Computed values

Au$_{3}$RbPI (space group P3m1) was studied in DFT (PBEsol), where its unit cell volume (6 atoms) equals 185.9 Å³.
TiMoB2C (space group R3m) was studied in DFT (PBEsol), where its unit cell volume (hexagonal axes) equals 136.2 Å³, its number of atoms in the cell equals 15 and its volume per atom equals 9.080 Å³.
Within r2SCAN+D4, ZnCuSeBr (space group Pmmn) is found to have a unit cell volume of 179.7 Å³ and a number of formula units Z of 2.
Within HSE06 hybrid DFT, AlTiAu$_{2}$ (space group P4/mmm) is found to have a unit cell volume of 66.19 Å³ and a number of formula units Z of 1.
CrTiHfC$_{3}$ (space group P-6m2) was studied in r2SCAN meta-GGA, where its unit cell volume equals 123.2 Å³ and its number of atoms in the cell equals 12.
MgGeBr$_{4}$ (space group R-3m) was studied in r2SCAN+rVV10, where its unit cell volume (hexagonal axes, 18 atoms) equals 500.2 Å³ and its volume per atom equals 27.79 Å³.
Within r2SCAN meta-GGA, Ga$_{2}$InSb$_{3}$ (space group P6$_{3}$mc) is found to have a unit cell volume (12 atoms) of 372.0 Å³ and a volume per atom of 31.00 Å³.
Within r2SCAN+rVV10, BaPb2F6 (space group Immm) is found to have a unit cell volume (18 atoms) of 320.9 Å³ and a volume per atom of 17.83 Å³.
Within r2SCAN+rVV10, ZrZn$_{2}$O$_{4}$ (space group Pc) is found to have a unit cell volume of 641.8 Å³, a number of atoms in the cell of 56 and a volume per atom of 11.46 Å³.
Al$_{4}$As$_{3}$Sb (space group P3m1) was studied in PBEsol+D3(BJ), where its unit cell volume (8 atoms) equals 190.0 Å³.
Within revPBE, NbHf$_{3}$O$_{8}$ (space group I-42m) is found to have a unit cell volume (Z = 2) of 275.6 Å³.
Within r2SCAN+U, Fe$_{15}$NiCdGe$_{7}$O$_{32}$ (space group Cm) is found to have a unit cell volume of 1213 Å³ and a number of formula units Z of 2.
Within SCAN, ZrHfCN (space group P4mm) is found to have a unit cell volume of 97.47 Å³, a number of atoms in the cell of 8 and a volume per atom of 12.18 Å³.
Within DFT (PBEsol), Al$_{4}$Cd$_{2}$S$_{7}$O (space group R3m) is found to have a unit cell volume (hexagonal axes) of 752.0 Å³ and a number of atoms in the cell of 42.
Within DFT (PBEsol), Ni$_{3}$Ti$_{2}$ (space group C2/m) is found to have a unit cell volume (10 atoms) of 123.3 Å³.
B3Al3N5P (space group P3m1) was studied in DFT (PBEsol), where its unit cell volume equals 112.1 Å³ and its number of formula units Z equals 1.
Within DFT (PBEsol), Fe3CuZn4 (space group Im-3m) (remark: not the ground state) is found to have a unit cell volume (16 atoms) of 193.4 Å³ and a volume per atom of 12.09 Å³.
YInSc$_{2}$N$_{4}$ (space group Cmmm) was studied in r2SCAN meta-GGA, where its unit cell volume (16 atoms) equals 201.8 Å³.
Within DFT (PBEsol), Zn3S2Se (space group R3m) is found to have a unit cell volume (hexagonal axes) of 728.3 Å³ and a number of formula units Z of 6.
Within r2SCAN+rVV10, Ba4AuTe3 (space group Pmmm) is found to have a unit cell volume of 334.2 Å³ and a number of formula units Z of 1.
Zr$_{3}$HfO$_{8}$ (space group P-4m2) was studied in r2SCAN meta-GGA, where its unit cell volume (12 atoms) equals 134.6 Å³ and its volume per atom equals 11.21 Å³.
Co$_{3}$NdP$_{2}$ (space group Pmmn) was studied in r2SCAN meta-GGA, where its unit cell volume (Z = 6) equals 491.8 Å³.
Within r2SCAN+rVV10, Cu2CdSiTe2Se2 (space group Fmm2) is found to have a unit cell volume of 792.0 Å³ and a number of atoms in the cell of 32.
FeCoLa$_{2}$O$_{6}$ (space group P4/mmm) was studied in PET-OMat-S (machine-learned potential), where its unit cell volume equals 117.4 Å³ and its number of atoms in the cell equals 10.